DFT results

Crystal & Space group & Functional & Result \\
\hline
monoclinic PtHfS$_2$Se$_2$ & Pm, monoclinic & r²SCAN+rVV10 & conventional cell volume (6 atoms) 131.8 Å³ \\
Zr2VMo3N6 & P312 & HSE06 hybrid DFT & cell volume (12 atoms) 123.3 Å³ \\
orthorhombic GaCo$_2$Y$_6$ & Immm, orthorhombic & DFT (PBE) & unit cell volume (36 atoms) 878.4 Å³ \\
orthorhombic CaPbH$_4$ & Pmn2$_1$, orthorhombic & SevenNet-l3i5 (machine-learned potential) & cell volume V (Z = 2) 158.6 Å³ \\
monoclinic ZnMgCa$_2$As$_2$Cl$_2$ & P2$_1$/m, monoclinic & HSE06 hybrid DFT & volume of the conventional unit cell (16 atoms) 421.1 Å³ \\
tetragonal Au$_2$Y & I4/mmm, tetragonal & BEEF-vdW & cell volume V 130.5 Å³; number of formula units Z 2 \\
trigonal HgZnS$_2$ & P3m1, trigonal & DFT (PBEsol) & volume of the conventional unit cell 177.8 Å³; number of formula units Z 2 \\
orthorhombic SnSc$_4$Se$_3$ & Cmmm, orthorhombic & PET-MAD-S 1.6 (machine-learned potential) & unit cell volume (Z = 2) 349.0 Å³ \\
orthorhombic Cu$_2$Y$_2$O$_2$SeS & Imma, orthorhombic & HSE06 hybrid DFT & unit cell volume 508.3 Å³; number of atoms in the cell 32 \\
orthorhombic Ag$_2$SeO$_4$ & Fddd, orthorhombic & r2SCAN meta-GGA & cell volume V 825.4 Å³; number of atoms in the cell 56 \\
Li3PSe4 & I-42m & r2SCAN meta-GGA & unit cell volume 368.3 Å³; number of formula units Z 2 \\
triclinic Ni$_3$Li$_2$F$_{12}$ & P$\bar{1}$, triclinic & r2SCAN meta-GGA & unit cell volume 180.5 Å³; number of formula units Z 1; volume per atom 10.62 Å³ \\
hexagonal Co$_5$Rh & P$\bar{6}$2m, hexagonal & MACE-MPA-0 (machine-learned potential) & unit cell volume (6 atoms) 69.39 Å³ \\
V2MoO5 & P2/c & r²SCAN+U & unit cell volume 350.1 Å³; number of atoms in the cell 32 \\
SrMg2Au2Al2 & R-3m & r2SCAN meta-GGA & unit cell volume (hexagonal axes, 21 atoms) 471.8 Å³; volume per atom 22.47 Å³ \\
ceria (CeO2) & Fm-3m & rev-vdW-DF2 & unit cell volume (Z = 4) 161.3 Å³ \\
Nb6RuAu & Pm-3 & HSE06 hybrid DFT & conventional cell volume (Z = 1) 136.9 Å³ \\
tetragonal TiGeO$_4$ & P$\bar{4}$2$_1$m, tetragonal & DFT (PBEsol) & volume of the unit cell (12 atoms) 118.9 Å³ \\
hexagonal Zr$_6$HfSc & P$\bar{6}$m2, hexagonal & r2SCAN meta-GGA & volume of the conventional unit cell 186.9 Å³; number of atoms in the cell 8 \\
cubic perovskite HgRbF$_3$ & - & r2SCAN meta-GGA & unit cell volume 93.55 Å³; number of atoms in the cell 5 \\
monoclinic W$_3$V$_2$C$_2$N$_3$ & Pm, monoclinic & SevenNet-l3i5 (machine-learned potential) & volume of the unit cell 98.89 Å³; number of atoms in the cell 10; volume per atom 9.889 Å³ \\
rhombohedral Al$_4$Pt$_2$Co & R$\bar{3}$m, rhombohedral & r²SCAN+SOC & unit-cell volume (hexagonal axes, 21 atoms) 305.0 Å³ \\
monoclinic Bi$_3$AuNi & P2$_1$/m, monoclinic & r2SCAN meta-GGA & unit cell volume (10 atoms) 250.3 Å³; volume per atom 25.03 Å³ \\
TiMo5 & C2/m & r2SCAN meta-GGA & unit cell volume (12 atoms) 187.2 Å³ \\
Ta5Ga2Sn & Fmmm & r2SCAN meta-GGA & conventional cell volume 1110 Å³; number of atoms in the cell 64; volume per atom 17.35 Å³ \\
orthorhombic Al$_2$YLuO$_6$ & Pmc2$_1$, orthorhombic & DFT (PBE) & volume of the unit cell (20 atoms) 206.6 Å³; volume per atom 10.33 Å³ \\
trigonal ReInBaO$_6$ & P$\bar{3}$1c, trigonal & r²SCANh & cell volume (Z = 2) 284.8 Å³; volume per atom 15.82 Å³ \\
cubic Mg$_3$SbN & Pm$\bar{3}$m, cubic & r2SCAN meta-GGA & volume of the conventional unit cell 81.95 Å³; number of formula units Z 1 \\
orthorhombic CdBeSe$_2$ & Pmc2$_1$, orthorhombic & PET-OMat-S (machine-learned potential) & cell volume 183.3 Å³; number of atoms in the cell 8; volume per atom 22.91 Å³ \\
cubic Ti$_4$CN$_3$ & Pm$\bar{3}$m, cubic & DFT (PBEsol) & unit cell volume (Z = 1) 75.37 Å³ \\
CoAl4 & Ccce & DFT (PBEsol) & conventional cell volume 323.3 Å³; number of atoms in the cell 20 \\
monoclinic Fe$_2$Cr$_2$Bi$_2$O$_9$ & P2$_1$/c, monoclinic & PBE+U & cell volume V (30 atoms) 420.0 Å³; volume per atom 14.00 Å³ \\